Computed values

| compound | space group | method | volume of the unit cell (hexagonal axes) [Å³] | number of formula units Z | volume per atom [Å³] |
|---|---|---|---|---|---|
| NaScBi₂O₆ | R3 | HSE06 | 421.6 | 3 | 14.05 |